DFT results

Crystal; Space group; Case; Theory; Remark; Result
magnesium mercury zinc sulfide Mg2HgZnS4; #121; antisite Mg on the Zn sublattice (Mg_Zn), growth conditions giving the lowest defect formation energy; r2SCAN with HSE06 band edges; further charges may be stable; formation energy with the Fermi level at midgap 0.02 eV
RePO5; #15; -; HSE06; -; "magnitude of the largest Re magnetic moment within atomic spheres 0.56 μ_B; magnitude of the largest O magnetic moment within atomic spheres 0.11 μ_B"